First-principles data

Crystal	Space group	Theory	Volume of the unit cell (28 atoms) [Å³]
In4Se3	Pnnm, #58	revTPSS	764.1